Computed values

Formula  Symmetry  Case  Functional  Result
Mg3Te2Se  Cc, No. 9  point defect H_{i}  DFT-HSE06  trap level Et − Ev (+/-) 1.47 eV; trap depth Ec − Et (+/-) 1.74 eV
CsCl-type LaAg  -  -  DFT-r2SCAN  unscreened plasma energy of the conduction electrons 5.06 eV; lowest plasmon frequency 10.74 eV; negative of the ratio of the real to the imaginary part of the permittivity at 633 nm 0.22; solar absorptance of an opaque sample 42 %; T_vis of a 10 nm film 34 %; mean interband ε″ (800–2500 nm) 22